Calculated properties

Within DFT (LDA), LiHfIrSi [F-43m] is found to have a conventional cell volume (16 atoms) of 222.5 Å³ and a volume per atom of 13.91 Å³.
orthorhombic SrHBr3 [Pna21] was studied in r2SCAN+rVV10, where its conventional cell volume (20 atoms) equals 551.6 Å³.